Calculated properties

Within r2SCAN, V₆FeCo [P4/mmm, no. 123] is found to have a Drude plasma energy ħΩ_p of 3.74 eV, a v_F,rms of 3.57 ×10⁵ m/s, a ρ·λ of 15.0 ×10⁻¹⁶ Ω m², a lowest Drude plasma frequency of 3.59 eV, a Drude plasma energy (maximum over directions) of 4.03 eV and a ρ × λ (best axis) of 13.5 ×10⁻¹⁶ Ω m².
Within r2SCAN, ScZrFe₂ [P4/mmm, no. 123] is found to have a Drude plasma energy ħΩ_p of 4.97 eV, a v_F,rms of 3.81 ×10⁵ m/s, a ρ·λ of 8.55 ×10⁻¹⁶ Ω m², a lowest Drude plasma frequency of 4.76 eV, a Drude plasma energy (maximum over directions) of 5.08 eV and a ρ × λ (best axis) of 7.89 ×10⁻¹⁶ Ω m².
manganese monoboride (MnB) [I4₁/amd, no. 141] was studied in r2SCAN, where its Drude plasma energy ħΩ_p equals 3.37 eV, its v_F,rms equals 3.63 ×10⁵ m/s, its ρ·λ equals 16.3 ×10⁻¹⁶ Ω m², its lowest Drude plasma frequency equals 3.01 eV, its Drude plasma energy (maximum over directions) equals 3.54 eV and its ρ × λ (best axis) equals 14.8 ×10⁻¹⁶ Ω m².
Within r2SCAN, ordered Mg₇Hf₀.₅Zr₀.₅ [Pm, no. 6] is found to have a Drude plasma energy ħΩ_p of 4.33 eV, a v_F,rms of 5.91 ×10⁵ m/s, a ρ·λ of 17.1 ×10⁻¹⁶ Ω m², a lowest Drude plasma frequency of 3.68 eV, a Drude plasma energy (maximum over directions) of 4.86 eV and a ρ × λ (best axis) of 12.7 ×10⁻¹⁶ Ω m².
Pd₈Au₃ [C2/m, no. 12] was studied in r2SCAN, where its Drude plasma energy ħΩ_p equals 4.55 eV, its v_F,rms equals 3.24 ×10⁵ m/s, its ρ·λ equals 11.1 ×10⁻¹⁶ Ω m², its lowest Drude plasma frequency equals 4.31 eV, its Drude plasma energy (maximum over directions) equals 4.69 eV and its ρ × λ (best axis) equals 10.3 ×10⁻¹⁶ Ω m².
SrMg₆Zn₃ [P2₁/m, no. 11] was studied in r2SCAN, where its Drude plasma energy ħΩ_p equals 4.12 eV, its v_F,rms equals 6.05 ×10⁵ m/s, its ρ·λ equals 18.8 ×10⁻¹⁶ Ω m², its lowest Drude plasma frequency equals 3.53 eV, its Drude plasma energy (maximum over directions) equals 5.00 eV and its ρ × λ (best axis) equals 13.6 ×10⁻¹⁶ Ω m².
Within r2SCAN, MnAu₄ [I4/mmm, no. 139] is found to have a Drude plasma energy ħΩ_p of 6.35 eV, a v_F,rms of 8.98 ×10⁵ m/s, a ρ·λ of 11.5 ×10⁻¹⁶ Ω m², a lowest Drude plasma frequency of 6.06 eV, a Drude plasma energy (maximum over directions) of 6.49 eV and a ρ × λ (best axis) of 10.7 ×10⁻¹⁶ Ω m².
Within r2SCAN, Pt6AgZn10 [P-31m] is found to have a Drude plasma energy ħΩ_p of 5.60 eV, a v_F,rms of 7.68 ×10⁵ m/s, a ρ·λ of 12.8 ×10⁻¹⁶ Ω m², a lowest Drude plasma frequency of 5.55 eV, a Drude plasma energy (maximum over directions) of 5.70 eV and a ρ × λ (best axis) of 12.0 ×10⁻¹⁶ Ω m².
LaAu₃Sb₂ [P1̄, no. 2] was studied in r2SCAN, where its Drude plasma energy ħΩ_p equals 2.03 eV, its v_F,rms equals 5.10 ×10⁵ m/s, its ρ·λ equals 67.4 ×10⁻¹⁶ Ω m², its lowest Drude plasma frequency equals 1.50 eV, its Drude plasma energy (maximum over directions) equals 2.41 eV and its ρ × λ (best axis) equals 52.8 ×10⁻¹⁶ Ω m².
Within r2SCAN, ScIr₄Ge₂ [P4₂/mnm, no. 136] is found to have a Drude plasma energy ħΩ_p of 3.35 eV, a v_F,rms of 3.73 ×10⁵ m/s, a ρ·λ of 18.1 ×10⁻¹⁶ Ω m², a lowest Drude plasma frequency of 2.97 eV, a Drude plasma energy (maximum over directions) of 4.00 eV and a ρ × λ (best axis) of 12.0 ×10⁻¹⁶ Ω m².
CaAgSn [Imm2, no. 44] was studied in r2SCAN, where its Drude plasma energy ħΩ_p equals 2.86 eV, its v_F,rms equals 5.50 ×10⁵ m/s, its ρ·λ equals 37.7 ×10⁻¹⁶ Ω m², its lowest Drude plasma frequency equals 1.75 eV, its Drude plasma energy (maximum over directions) equals 3.49 eV and its ρ × λ (best axis) equals 26.3 ×10⁻¹⁶ Ω m².
Within r2SCAN, Mg₂NiGe₂ [C2/m, no. 12] is found to have a Drude plasma energy ħΩ_p of 4.73 eV, a v_F,rms of 6.97 ×10⁵ m/s, a ρ·λ of 16.3 ×10⁻¹⁶ Ω m², a lowest Drude plasma frequency of 3.61 eV, a Drude plasma energy (maximum over directions) of 5.69 eV and a ρ × λ (best axis) of 11.9 ×10⁻¹⁶ Ω m².